{"compound": "AsP5", "space_group": "No. 8", "method": "r2SCAN+rVV10 and r2SCAN", "remark": "signs depend on the cell's orientation", "piezoelectric charge constant (d31) [pC/N]": -1.0, "piezoelectric charge constant (d32) [pC/N]": 0.4, "piezoelectric charge constant (d33) [pC/N]": 1.4, "piezoelectric charge constant (d35) [pC/N]": -0.2}
{"compound": "InGa5Sb6", "space_group": "No. 156", "system": "under biaxial strain of -2% in the (10-10) plane", "method": "HSE12s", "calculated band gap [eV]": 0.3}
{"compound": "SrMgAg2Al", "space_group": "No. 119", "method": "r2SCAN", "unscreened plasma frequency [eV]": 5.60, "Fermi velocity vF (rms) [×10⁵ m/s]": 7.15, "interconnect figure of merit ρλ [×10⁻¹⁶ Ω m²]": 12.5, "minimum unscreened plasma frequency [eV]": 4.42, "max. plasma freq. [eV]": 6.11, "resistivity–mean free path product along the best axis [×10⁻¹⁶ Ω m²]": 10.4}
{"compound": "K2CaThSe4", "space_group": "No. 10", "system": "T/K = 300", "method": "r2SCAN+rVV10", "50% quantile of the κL-weighted phonon frequency distribution [cm⁻¹]": 52, "90% quantile of the κL-weighted phonon frequency distribution [cm⁻¹]": 114}
{"compound": "Ti6AlP2", "space_group": "No. 189", "method": "r2SCAN", "shear modulus of elasticity [GPa]": 80.8, "E [GPa]": 204, "Poisson ratio": 0.26, "volumetric mass density [g/cm³]": 4.48, "incompressibility K [GPa]": 143, "universal anisotropy index A^U": 0.21}
{"compound": "KLi2SbSe3S", "space_group": "No. 8", "method": "PBEsol", "remark": "doubtful", "static εr": 9}
{"compound": "L12 TiCo3", "space_group": "No. 221", "system": "(001) plane strained biaxially by +1.5%, remaining dimensions unchanged", "method": "r2SCAN", "remark": "doubtful", "magnetic moment [μB/atom]": 0.7}
{"compound": "Ba2MgO3", "space_group": "No. 15", "method": "r2SCAN", "number of 5p electrons per barium atom in filled states": 5.9, "barium 5p band centre (filled states only, valence band top at zero) [eV]": -10.70, "number of 2p electrons per oxygen atom in filled states": 5.5, "oxygen 2p band centre (filled states only, valence band top at zero) [eV]": -0.90}
{"compound": "RhPt3In", "space_group": "Cmcm", "system": "(001) surface, 7.9 Å film", "method": "HSE06", "work function Φ [eV]": 5.0}
{"compound": "Mg4PtZn2", "space_group": "No. 166", "method": "r2SCAN", "DOS at EF with SOC [per eV per atom]": 0.27, "E_coh with spin-orbit coupling [eV atom⁻¹]": 2.44}
{"compound": "AuAsF6", "space_group": "No. 15", "method": "r2SCAN", "remark": "elastically unstable", "single-crystal elastic constant C44 [GPa]": 2.4, "single-crystal elastic constant C55 [GPa]": 5.0, "single-crystal elastic constant C66 [GPa]": -0.5, "single-crystal elastic constant C15 [GPa]": -1.6, "single-crystal elastic constant C25 [GPa]": -1.6, "single-crystal elastic constant C35 [GPa]": -5.3}
{"compound": "Sc6Pt5Ag", "space_group": "Immm", "method": "r2SCAN", "partial DOS of Sc 3d states at EF per eV and Sc atom": 0.64, "partial DOS of Pt 5d states at EF per eV and Pt atom": 0.26, "partial DOS of Ag 4d states at EF per eV and Ag atom": 0.076}
{"compound": "TlBi11In20O48", "space_group": "No. 5", "method": "r2SCANh", "volume [Å³ per atom]": 15}
{"compound": "211 MAX phase V2AlC", "method": "r2SCANh", "TD [K]": 768, "measured": "Debye temperature 658 K (211 MAX phase, calorimetric)"}
{"compound": "Sc3MnCu2", "space_group": "No. 123", "method": "r2SCAN", "unscreened plasma frequency [eV]": 3.44, "Fermi velocity vF (rms) [×10⁵ m/s]": 3.69, "interconnect figure of merit ρλ [×10⁻¹⁶ Ω m²]": 16.6, "minimum unscreened plasma frequency [eV]": 1.51, "max. plasma freq. [eV]": 4.07, "resistivity–mean free path product along the best axis [×10⁻¹⁶ Ω m²]": 12.2}
{"compound": "CaYGa", "space_group": "No. 194", "method": "r2SCAN", "interband contribution to ε2 at 3 eV": 12, "interband contribution to ε2 at 5 eV": 7.2}
{"compound": "Hf2NbC3", "space_group": "No. 164", "system": "[0001] axis strained uniaxially by -0.8%", "method": "PBEsol", "lowest optical-branch frequency at the BZ center (negative for an imaginary mode) [cm⁻¹]": 124.0}
{"compound": "BaSr2Y6O12", "space_group": "No. 174", "method": "r2SCAN", "electron polaron coupling constant α": 3.58, "electron polaron stabilization energy [meV]": 215, "effective LO phonon energy ħω_LO [meV]": 58}
{"compound": "K2Ta3Cl9", "space_group": "C2/m", "method": "r2SCAN+rVV10", "formation energy relative to the convex hull [meV/atom]": 0.0, "atomisation energy per atom [eV atom⁻¹]": 4.57, "volumetric mass density [g/cm³]": 4.51, "SOC-corrected formation energy [eV atom⁻¹]": -1.802}
{"compound": "Zr4Ti2NbBi", "space_group": "Amm2", "method": "PBEsol", "heat of formation [eV atom⁻¹]": -0.1}
{"compound": "C18H26N4NiO4", "space_group": "No. 2", "method": "r2SCAN+rVV10", "average QTAIM atomic volume of N [Å³]": 11.9, "average QTAIM atomic volume of H [Å³]": 6.1, "average QTAIM atomic volume of Ni [Å³]": 10.1, "average QTAIM atomic volume of C [Å³]": 9.3, "average QTAIM atomic volume of O [Å³]": 15.9}
{"compound": "C10H14Cl4CoN4", "space_group": "No. 15", "method": "r2SCAN+rVV10", "Co local moment [Bohr magnetons]": 2.49}
{"compound": "MgCrSe2", "space_group": "No. 123", "method": "r2SCAN", "partial DOS of Cr 3d states at EF per eV and Cr atom": 0.50, "partial DOS of Se 4p states at EF per eV and Se atom": 0.10}
{"compound": "ML ZrSe2 contacted by Cu (111)", "method": "r2SCAN+rVV10", "work of separation without relaxation [J m⁻²]": 1.05, "interlayer distance [Å]": 2.34, "WF of the contact [eV]": 4.91, "sheet-induced vacuum level shift [eV]": 0.0660}
{"compound": "Y0.208In1.792O3", "space_group": "No. 206", "system": "statistically disordered mixed crystal", "method": "HSE06", "calculated fundamental gap including spin–orbit effects [eV]": 2.88, "calculated bowing parameter b of the energy gap [eV]": 0.49}
{"compound": "CsLiMg2Te3", "space_group": "No. 17", "method": "r2SCAN+rVV10", "volume [Å³ per atom]": 33}
{"compound": "Ho2OSeF2", "space_group": "P63/m", "method": "r2SCAN shifted to the HSE06 gap", "remark": "4f levels left out", "absorption threshold for vertical transitions at α = 1 μm⁻¹ [eV]": 4.19, "calculated onset–gap separation (E_onset − E_gap) [eV]": 0.32, "absorption threshold for vertical transitions at α = 10 μm⁻¹ [eV]": 4.36, "α_direct at λ = 589 nm [per μm]": 0.00, "maximum theoretical PV efficiency for a 0.5-micrometer-thick absorber (direct absorption only) [%]": 0.0}
{"compound": "Cu3SiSeS3", "space_group": "No. 8", "method": "r2SCAN", "single-crystal elastic constant C11 [GPa]": 138, "single-crystal elastic constant C12 [GPa]": 46.0, "single-crystal elastic constant C13 [GPa]": 72.9, "single-crystal elastic constant C22 [GPa]": 133, "single-crystal elastic constant C23 [GPa]": 74.2, "single-crystal elastic constant C33 [GPa]": 117}
{"compound": "Mg3In2Sn", "space_group": "No. 123", "method": "r2SCAN", "partial DOS of In 5s states at EF per eV and In atom": 0.090, "partial DOS of In 5p states at EF per eV and In atom": 0.40, "partial DOS of Sn 5s states at EF per eV and Sn atom": 0.080, "partial DOS of Sn 5p states at EF per eV and Sn atom": 0.47}
{"compound": "β-MgSO4", "system": "mobile holes (h⁺)", "method": "HSE06 + SOC", "Seebeck coefficient at 900 K and a carrier concentration of 1e+18 cm⁻³ [uV/K]": 802, "Seebeck coefficient at 900 K and a carrier concentration of 1e+19 cm⁻³ [uV/K]": 604, "Seebeck coefficient at 900 K and a carrier concentration of 1e+20 cm⁻³ [uV/K]": 406, "Seebeck coefficient at 900 K and a carrier concentration of 1e+21 cm⁻³ [uV/K]": 209}
{"compound": "Rb2TeF7", "space_group": "C2/c", "method": "r2SCAN", "shear modulus of elasticity [GPa]": 6, "E [GPa]": 14}
{"compound": "RbDyO2", "space_group": "No. 166", "method": "OFR2", "mean Fermi speed [10⁵ m/s]": 0.574, "spin polarization near the Fermi level [%]": -100, "largest local magnetic moment (spin contribution) [Bohr magnetons]": 4.763}